Computed values

r2SCAN+rVV10 gives MoN(101̄0) [P6₃mc] on top of ZnS(110) [F4̄3m] (remark: this method failed a lab check: work of separation) a work of separation of 1.65 J/m².